First-principles data

When CaTaNbCo3 in I4/mmm is calculated with PET-OMat-S (machine-learned potential) (remark: without LO-TO splitting), the highest Γ-point phonon frequency is 240 cm-1.

When Pd6CuSn2 in C2/m is calculated with r2SCAN meta-GGA, the elastic shear modulus is 41 GPa and the tensile modulus is 113 GPa.

When SrPdZn2In in Imm2 is calculated with r2SCAN meta-GGA, the first-neighbor distance r(Pd–Zn) is 2.53 angstrom, the first-neighbor distance r(Pd–In) is 2.68 angstrom and the first-neighbor distance r(Sr–Zn) is 3.35 angstrom.

We ran r2SCAN+U on Sr2CoPdO4 in Pc and found that its theoretical density is 5.91 g cm⁻³ and its ΔE vs. competing phases is 14 meV/atom.

We ran r2SCAN meta-GGA on Ca5MgAg6 in Immm and found that its CIELAB lightness L* is 88, its a* is 2, its CIELAB b* is 6 and its metric chroma C*ab is 6.

When Rb2Sr2NpS6 in C2/m is calculated with r2SCAN+rVV10, the Rb-site Vzz is -4.24 ×10²¹ V/m², the asymmetry parameter of the electric field gradient at Rb is 0.44, the Rb NQCC (absolute value) is 13.7 MHz, the highest Rb NQR frequency is 7.06 MHz, the Sr-site Vzz is 3.47 ×10²¹ V/m² and the asymmetry parameter of the electric field gradient at Sr is 0.07.

We ran r2SCAN meta-GGA on YNi2As2 in I4/mmm and found that its Y-site Vzz is -1.40 ×10²¹ V/m², its asymmetry parameter of the electric field gradient at Y is 0.00, its Ni-site Vzz is 1.49 ×10²¹ V/m², its asymmetry parameter of the electric field gradient at Ni is 0.00, its Ni NQCC (absolute value) is 5.83 MHz and its highest Ni NQR frequency is 2.92 MHz.

When Hf2CN in I41/amd is calculated with r2SCAN-L, the cell volume per atom is 12.0 Å³/atom.

We ran r2SCAN+rVV10 on the Ca(100)/BaO(100) interface (remark: this method failed a lab check: work of separation) and found that its ideal work of separation is 1.05 J m⁻².

When non-crystalline HfO2-ZrO2-Sc2O3 (40.7 mol% ZrO2 and 9.9 mol% Sc2O3, balance HfO2) is calculated with r2SCAN+rVV10 (remark: a learned potential made the glass), the average Born effective charge of Hf is 5.05 e, the average Born effective charge of O is -2.55 e, the average Born effective charge of Sc is 3.87 e and the average Born effective charge of Zr is 5.16 e.

When Sr2MgAu4Zn3 in P-4m2 is calculated with r2SCAN meta-GGA (remark: metallic, and in good metals electrons carry most of the heat), the K/G is 4.55, the longitudinal speed of sound is 3.11 km s⁻¹, the transverse elastic wave velocity vt is 1.28 km s⁻¹, the average speed of sound is 1.45 km s⁻¹, the Debye temperature θD is 155 K and the lower limit of lattice thermal conductivity is 0.40 W/mK.

When TaCo in C2 is calculated with r2SCAN meta-GGA, the theoretical density is 14.15 g cm⁻³, the ΔE vs. competing phases is 118 meV/atom and the atomization energy per atom is 6.43 eV per atom.

When La3Ga11 in Immm is calculated with r2SCAN meta-GGA, the width of the energy range where the principal components of Re ε differ in sign is 0.00 eV and the interband ε2 averaged over 800–2500 nm is 58.

When hole-type charge carriers in HfB2O5 in P21/c is calculated with r2SCAN with spin–orbit coupling, the Seebeck coefficient (1e+18 cm⁻³ doping, 900 K) is 861 μV/K, the Seebeck coefficient (1e+19 cm⁻³ doping, 900 K) is 663 μV/K, the Seebeck coefficient (1e+20 cm⁻³ doping, 900 K) is 464 μV/K and the Seebeck coefficient (1e+21 cm⁻³ doping, 900 K) is 267 μV/K.

We ran r2SCAN+U+rVV10 on Ag3WCl8 in C222 and found that its occupation n_4d per Ag atom is 9.9, its silver 4d band centre (filled states only, valence band top at zero) is -2.46 eV, its occupation n_5d per W atom is 4.1, its occupation n_3p per Cl atom is 5.4 and its chlorine 3p band centre (filled states only, valence band top at zero) is -3.32 eV.

When amorphous Ge60Ta40 oxide is calculated with r2SCAN+rVV10 (remark: a learned potential made the glass), the harmonic phonon specific heat at 100 K is 0.163 J/(g K), the harmonic phonon specific heat at 150 K is 0.238 J/(g K), the harmonic phonon specific heat at 200 K is 0.297 J/(g K), the harmonic phonon specific heat at 250 K is 0.342 J/(g K), the harmonic phonon specific heat at room temperature is 0.378 J/(g K) and the harmonic phonon specific heat at 400 K is 0.427 J/(g K).